DFT results

Task: estimate the r2SCAN result for SnIn$_5$SrBa$_4$ (P$\bar{6}$m2, No. 187) (remark: metallic, and in good metals electrons carry most of the heat).
Answer: bulk over shear modulus 1.84, longitudinal sound speed 3.07 km/s, transverse sound speed 1.72 km/s, mean sound speed 1.92 km/s, Debye temperature 174 K and minimum lattice thermal conductivity 0.34 W/(m K)

Q: What does r2SCAN give for SrPd2S3 (P41212)?
A: The mean Bader basin volume (Sr) is 21.4 Å³, the mean Bader basin volume (Pd) is 20.4 Å³ and the mean Bader basin volume (S) is 25.4 Å³.

Task: estimate the PBEsol result for Ta$_3$Ti$_2$ (C2/m, No. 12).
Answer: calculated band gap 0.00 eV

Q: What does PBEsol give for Mg$_4$RbSb$_3$ (P4/mmm, No. 123)?
A: The formation energy is -0.46 eV/atom.

Task: estimate the HSE06 result for Mg6MnCrO8 (P4/mmm).
Answer: calculated gap of one spin 6.16 eV

Task: estimate the vdW-DF3-opt1 result for InLi$_2$NaF$_6$ (R3, No. 146).
Answer: calculated smallest direct gap 5.191 eV

Task: estimate the PBEsol result for Be$_2$LiNaAs$_2$ (P$\bar{3}$m1, No. 164).
Answer: formation energy -0.41 eV/atom

Q: What does r2SCAN give for MoHfLi$_2$O$_6$ (R3, No. 146)?
A: The shear modulus is 73 GPa and the Young's modulus is 182 GPa.